{"formula": "K₅(O₂)Br₃", "sg": "P4/mbm, no. 127", "case": "temperature: 300", "xc": "self-consistent phonons (a learned potential corrected by r2SCAN+rVV10, on DFT's structure as the potential relaxed it when warm)", "SCPH lowest static phonon frequency of the superlattice at 300 K with an interatomic potential corrected to the r2SCAN level [cm-1]": 16, "lowest static phonon frequency among unit-cell-doubling modes at 300 K from SCPH using an r²SCAN-corrected interatomic potential [cm-1]": 16, "static ω(Γ) of the lowest optical branch at T = 300 K (SCPH, ML potential corrected to r2SCAN) [cm-1]": 30, "lattice anharmonicity σ for thermal plus zero-point displacements at 300 K by SCPH with an r2SCAN-corrected machine-learning force field": 0.31, "vibrational contribution to the free energy at 300 K by SCPH with an interatomic potential corrected to the r2SCAN level [meV per atom]": -43.4, "SCPH phonon entropy Sph(300 K) from an ML potential with an r²SCAN correction [J/(mol K)]": 411}